DFT results

We ran r2SCAN+rVV10 on BaTe2(112)/ZnSe(110) and found that its work of separation is 0.56 J/m², its shortest distance across is 2.67 Å and its interface dipole is -1.03 eV. We ran HSE on the barium gallium nitride Ba3GaN3 (P6_3/m) and found that its volume is 22.9 Å³ per atom. We ran r²SCAN on La3YPt8 (R3m) and found that its mean Bader charge (La) is 1.52 e, its mean Bader charge (Y) is 1.77 e and its mean Bader charge (Pt) is -0.79 e. When Ba on Pt's site in Ba5Pt2O9 (P321) (site 2d at 1/3 2/3 0.9) is calculated with r2SCAN with HSE06 band edges, the transition level below conduction band (0/-1) is 3.29 eV, the transition level above valence band (-1/-2) is 1.18 eV and the transition level below conduction band (-1/-2) is 2.50 eV. When Rb2PuF6 (P-3m1) is calculated with r²SCAN, the energy above hull is 43 meV/atom, the cohesive energy is 4.64 eV/atom, the density is 5.32 g/cm³ and the formation energy with spin-orbit coupling is -3.533 eV/atom. We ran r2SCAN+U on MgVBO4 (Cmcm) and found that its mean Bader basin volume (Mg) is 4.9 Å³, its mean Bader basin volume (V) is 7.9 Å³, its mean Bader basin volume (B) is 1.2 Å³ and its mean Bader basin volume (O) is 12.2 Å³. We ran r²SCAN on the cobalt gold silicide Co4Au2Si7 (C2/m) and found that its energy of formation is -0.28 eV per atom. When intermetallic PdPt4Au (P4/mmm) is calculated with r²SCAN, the unscreened plasma energy of free electrons is 6.26 eV, the least unscreened plasma energy over polarisations is 5.60 eV, the plasmonic quality −ε1/ε2 at 633 nm is 0.98, the sunlight absorbed by an opaque piece is 23 %, the daylight through a 10 nm film is 21 % and the width of hyperbolic range is 0.00 eV. We ran GGA-PBEsol on In4Ga2P5As (P3m1) and found that its energy of formation is -0.23 eV per atom. When VO2F (Pbcm) is calculated with r2SCAN+rVV10, the energy of formation is -2.63 eV per atom. We ran r²SCAN on Rb2Na(O2)4 (C2/m) and found that its log moment slope with log volume is 0.02 and its hydrostatic bulk modulus is 21.8 GPa. We ran r²SCAN on the lithium iridium oxide Li5IrO4 (C2/m) and found that its electron mass (at 10° from [101]) is 3.7 m_e, its electron mass (along b) is 4.0 m_e and its electron mass (at 11° from [10−1]) is 11 m_e. When C2/m Sr2Ru3O10(110) on P63/mmc MoTe2(0001) is calculated with r2SCAN+rVV10 with HSE06 band edges (remark: this method failed a lab check: a barrier's change between two metals on one substrate), the electron barrier is 0.878 eV and the hole barrier is 0.330 eV. We ran r²SCAN on intermetallic TiNbWZn (P4mm) and found that its reflectance (450 nm) is 54 %, its reflectance (550 nm) is 54 %, its reflectance (633 nm) is 56 % and its reflectance (650 nm) is 57 %. We ran r2SCAN with HSE06 band edges on Cl_{O} in Ruddlesden-Popper Sr2HfO4 (Wyckoff 4e, x = 0, y = 0, z = 0.16) (remark: The perfect crystal gains by a distortion that a defect or a carrier set off in another calculation, so it is probably unstable at 0 K, and these numbers are for the undistorted form) and found that its transition level above valence band (+1/0) is 5.26 eV and its transition level below conduction band (+1/0) is 0.00 eV. We ran r²SCAN on intermetallic Ni6RhPt3 (P2_1/m) and found that its mean Bader charge (Ni) is 0.29 e, its mean Bader charge (Rh) is -0.14 e and its mean Bader charge (Pt) is -0.53 e. We ran r²SCAN on Pb_{In} in LiInSi2O6 clinopyroxene (substitution level 1/4) and found that its lattice constant a is 9.895 Å, its lattice constant b is 9.225 Å, its lattice constant c is 5.416 Å, its mean distance from the doped site to its 6 nearest neighbours is 2.333 Å and its change in volume per atom is 2.541 %. When Si4CN4 (Pna2_1) is calculated with r²SCAN, the density is 3.14 g/cm³ and the cohesive energy is 6.06 eV/atom. We ran GGA-PBEsol on a (100)-oriented intermetallic HfZrSn surface (P4/nmm) (slab thickness = 8.2 Å) and found that its work function is 3.96 eV. When intermetallic Ca2IrZn7 (P-4m2) is calculated with r²SCAN, the plasma frequency is 5.15 eV, the rms Fermi velocity is 7.25 ×10⁵ m/s, the resistivity times mean free path is 14.3 ×10⁻¹⁶ Ω m², the lowest plasma frequency is 2.37 eV, the highest plasma frequency is 6.09 eV and the resistivity times mean free path along best axis is 10.5 ×10⁻¹⁶ Ω m². When the calcium iron silicide CaFeSi (P4/nmm) is calculated with r²SCAN, the field gradient Vzz (Ca) is 0.19 ×10²¹ V/m², the field gradient's asymmetry (Ca) is 0.24, the quadrupole coupling size (Ca) is 0.186 MHz, the highest NQR line (Ca) is 0.040 MHz, the field gradient Vzz (Fe) is 1.31 ×10²¹ V/m² and the field gradient's asymmetry (Fe) is 0.72. When intermetallic V3Co6Zn2Ga (Immm) is calculated with GGA-PBEsol, the bulk modulus is 223 GPa. When intermetallic RhCu2Al4 (Cmmm) is calculated with r²SCAN, the density is 5.627 g/cm³, the mean distance to the nearest neighbour is 2.528 Å, the lattice constant a is 6.081 Å, the lattice constant b is 8.094 Å, the lattice constant c is 4.052 Å and the mean distance from the Rh site to its 12 nearest neighbours is 2.650 Å. We ran r²SCAN on intermetallic Ti4NiRh (P4/mmm) and found that its interband ε2 (3 eV) is 15 and its interband ε2 (5 eV) is 10. When intermetallic La3PdAu2 (Cmmm) is calculated with r²SCAN, the theoretical band gap with spin-orbit coupling is 0.00 eV. We ran r²SCAN on the hafnium manganese boride HfMn11B (P1) and found that its magnetisation is 0.23 T and its spin polarisation at Fermi level is 1 %. When the strontium osmium nitride Sr3OsN3 (P6_3/m) is calculated with HSE, the theoretical band gap is 0.21 eV. When interstitial H in AgIr(SO4)2 (C2/m) is calculated with r2SCAN with HSE06 band edges (remark: further charges may be stable), the zero phonon line (hole capture at charge -1) is 1.87 eV, the relaxation energy (hole capture at charge -1) is 0.84 eV, the emission peak if radiative (hole capture at charge -1) is 1.04 eV and the emission width at 300 K (hole capture at charge -1) is 0.52 eV. When reidite (ZrSiO4) (T = 300 K) is calculated with r²SCAN, the frequency below which heat is carried (50%) is 102 cm-1 and the frequency below which heat is carried (90%) is 313 cm-1. When Rb2AgInBr6 (P21/c) is calculated with r2SCAN+rVV10, the electrons per atom (filled shells, Rb 4p) is 6.0, the band centre from the valence band top (filled shells, Rb 4p) is -9.63 eV, the electrons per atom (filled shells, Ag 4d) is 9.9, the band centre from the valence band top (filled shells, Ag 4d) is -2.24 eV, the electrons per atom (filled shells, In 5s) is 0.9 and the band centre from the valence band top (filled shells, In 5s) is -6.12 eV. We ran r²SCAN on C12H10Br2CdN4S4 (P2_12_12) and found that its r2SCAN gap without the coupling is 2.58 eV. We ran HSE06, on the structure from r2SCAN+rVV10, of the electrons alone, at long wavelengths on CuIn2AsS2 (I-4m2) and found that its birefringence in HSE06 is 0.011 and its refractive index in HSE06 is 2.913.